Calculated properties

lithium hexathiohypodiphosphate (P-3m1), Se<sub>S</sub>, Wyckoff site 6i, x = 0.23, y = 0.77, z = 0.24; r2SCAN with HSE06 band edges (remark: further charges may be stable); zero-phonon transition energy for electron capture by the q = +1 defect 3.42 eV; Franck–Condon shift for electron capture at charge +1 0.53 eV; mean phonon energy ħω for electron capture at q = +1 47 meV; lower bound on the electron–phonon coupling strength (Huang–Rhys S) for electron capture at defect charge +1 11.3; classical barrier for electron capture by multiphonon emission at a center of charge +1 3.92 eV; emission peak energy for radiative electron capture in charge state +1 2.89 eV
Fe<sub>8</sub>Ti<sub>3</sub>O<sub>16</sub> (Cc); r2SCAN+U; crystallographic density D<sub>x</sub> 4.71 g/cm³
Sc<sub>2</sub>InAl<sub>2</sub>N<sub>5</sub> (R-3m); DFT-PBEsol; incompressibility 221 GPa
Dy3Au3Sb4 (I-43d), at 300 K; DFT-r2SCAN; κ<sub>ph</sub> 1.3 W/m·K; k<sub>L</sub> (no isotope scattering) 1.3 W/m·K; lattice thermal conductivity κ<sub>L</sub> for 100 nm grains 0.84 W/m·K; lattice thermal diffusivity (D<sub>lat</sub>) 0.75 mm²/s; C<sub>V</sub> per unit volume 1.68 MJ/(m³ K); heat-capacity-weighted anharmonic linewidth (% of frequency) 1.6
Pt<sub>3</sub>AuB (C2/m); DFT-r2SCAN; cell volume per atom 14.5 A^3/atom
BaYB<sub>2</sub>O<sub>6</sub> (R-3); DFT-HSE06; theoretical electronic band gap 0.00 eV
FeCo<sub>5</sub>Pt<sub>6</sub> (Immm); DFT-r2SCAN; η<sub>Q</sub>(Fe) 0.50
Al<sub>6</sub>PAs<sub>5</sub> (C222); DFT-HSE06; theoretical electronic band gap 2.05 eV
ZrTi<sub>5</sub> (P-62m); DFT-r2SCAN; bare Drude plasma energy 3.25 eV; minimum principal-axis bare plasma energy ħω_p,min 3.11 eV; lowest-energy plasmon 9.31 eV; −ε<sub>1</sub>/ε<sub>2</sub> at 633 nm 0.00; percentage of solar radiation absorbed by an opaque slab 39 %; visible light transmission (VLT) through a 10 nm film 16 %
Sc<sub>10</sub>Sn<sub>4</sub>N<sub>3</sub> (I4/mmm); DFT-r2SCAN; mean Bader basin volume V<sub>Bader</sub> of Sc 11.8 Å3; mean Bader basin volume V<sub>Bader</sub> of Sn 39.5 Å3; mean Bader basin volume V<sub>Bader</sub> of N 14.5 Å3
RbBe2(BO3)F2 (R-3c), at 300 K; DFT-r2SCAN; median mean free path of heat-carrying phonons 4.8 nm; median group velocity v<sub>g</sub> of the heat carriers 3.7 km/s; median phonon lifetime (heat-carrying modes) 1.2 ps
PdSiS<sub>3</sub> (C2/m); a photodiode's simulation (drift-diffusion, with HSE06's gap and AMSET on r2SCAN's bands); photodiode f<sub>3dB</sub> 9.53 GHz; bandwidth-efficiency product 9.53 GHz; J<sub>sat</sub> 365.4 A/cm²; QE at 355 nm 100 %
FeIr5Al6 (Cmmm); DFT-r2SCAN; Fe 3d orbital occupancy per atom 7.2; mean energy of the filled iron 3d states measured from the Fermi level -1.42 eV; Ir 5d orbital occupancy per atom 8.2; mean energy of the filled iridium 5d states measured from the Fermi level -3.72 eV; Al 3p orbital occupancy per atom 2.2; mean energy of the filled aluminum 3p states measured from the Fermi level -5.03 eV
Ge<sub>2</sub>SeS (P2<sub>1</sub>/m), Se<sub>S</sub>, in the growth environment that most promotes this defect; r2SCAN+rVV10 with HSE06 band edges; formation energy at the VBM for charge state 0 0.08 eV
KLiSiAs<sub>2</sub> (C2/m); r2SCAN shifted to the HSE06 gap; theoretical absorption onset relative to the band gap 0.30 eV; optical absorption edge at 10 μm⁻¹ (direct transitions only) 2.64 eV; optical absorption coefficient for vertical transitions at a wavelength of 589 nm 2.8 per μm; ideal solar cell efficiency for a 0.5 μm thick absorber with direct absorption only 13.2 %
ZrTi<sub>3</sub>Ge<sub>2</sub> (I4mm); PET-OMAD-S (machine-learned potential); frequency of the lowest Γ-point optical mode (negative values denote imaginary frequencies) 117.1 cm-1